DFT results

When SrMg₃GeN₄ (space group No. 8) is calculated with r²SCANh, the magnetic moment per atom is 0.00 Bohr magnetons per atom.